First-principles data

* CrMn$_6$Co$_5$ (Cmmm, No. 65): r2SCAN g(E$_F$) 0.61 per eV per atom
* ZrNi2Pt (I-4m2): r2SCAN g(E$_F$) 0.49 per eV per atom
* Mo$_2$Cr (Cmcm, No. 63): r2SCAN g(E$_F$) 0.39 per eV per atom
* Ba$_4$Nb$_4$O$_{11}$ (P4/mmm, No. 123): r2SCAN g(E$_F$) 0.22 per eV per atom
* AgSe$_6$I$_2$ (P$\bar{1}$, No. 2): r²SCAN+rVV10 g(E$_F$) 0.53 per eV per atom
* Pd$_7$AgP$_2$ (I4/mmm, No. 139): r2SCAN g(E$_F$) 0.46 per eV per atom
* SrPt$_2$Sn$_2$ (P4/nmm, No. 129): r2SCAN g(E$_F$) 0.41 per eV per atom
* Zr$_2$MnGa$_2$ (P4/mbm, No. 127): r2SCAN g(E$_F$) 0.87 per eV per atom